DFT results

compound & space group & experimental value & theory & result \\
\hline
K2BaTa2O7 & I4/mmm & - & DFT (r2SCAN) & density 6.48 g cm⁻³; atomization energy per atom 6.29 eV per atom \\
Na2MgSe2 & Pbcn & - & r2SCAN+rVV10 & density 2.98 g cm⁻³; ΔE vs. competing phases 19 meV/atom; atomization energy per atom 3.23 eV per atom \\
CsKU$_{2}$Si$_{4}$O$_{14}$ & #38 & - & DFT (r2SCAN) & density 4.44 g cm⁻³; ΔE vs. competing phases 15 meV/atom; atomization energy per atom 6.34 eV per atom \\
LaTiBO5 & P31 & - & DFT (r2SCAN) & density 4.79 g cm⁻³; ΔE vs. competing phases 58 meV/atom; atomization energy per atom 6.91 eV per atom \\
W$_{2}$SiP & #187 & - & DFT (r2SCAN) & density 12.07 g cm⁻³; ΔE vs. competing phases 75 meV/atom; atomization energy per atom 6.25 eV per atom; electronic density of states at the Fermi level N(E$_{F}$) 0.43 per eV per atom \\
alpha-titanium(III) bromide & - & density 4.24 g/cm³ (rhombohedral, X-ray diffraction); TiBr3 (phase not stated): cohesive energy 3.41 eV per atom (heats of formation) & r2SCAN+rVV10 & density 4.26 g cm⁻³; ΔE vs. competing phases -77 meV/atom; atomization energy per atom 3.78 eV per atom \\
FeBrCl2 & C2/m & - & r2SCAN+U+rVV10 & density 3.49 g cm⁻³; ΔE vs. competing phases -1 meV/atom \\
ScW$_{3}$Re$_{2}$B$_{4}$ & #131 & - & DFT (r2SCAN) & density 14.57 g cm⁻³; atomization energy per atom 7.19 eV per atom; electronic density of states at the Fermi level N(E$_{F}$) 0.47 per eV per atom \\